| crystal | symmetry | system | method | computed E_gap [eV] | measured |
|---|---|---|---|---|---|
| In4GaAs5 | Imm2 | -1% uniaxial strain along [100] | HSE06 | 0.48 | Ga0.2In0.8As (alloy, F-43m): band gap 0.51 eV (film, 300 K, direct, epitaxial single crystal on (100) GaAs, n = 1e17 to 1e18 cm-3, electroreflectance) |
| HgZnS2 | I-42d | - | r²SCAN50 | 4.18 | - |
| WSbBi | I4/mmm | uniaxial strain ε = +1.6% along [001] | HSE06 | 0.00 | - |
| Gd2O3 | - | (0001)-cut slab, ~12 Å thick, outermost O replaced by S | LAK | 2.62 | - |